Simulation summary

When Re in Fm-3m is calculated with DFT-LDA, the volume of the unit cell is 57.22 Å³ and the number of atoms in the cell is 4.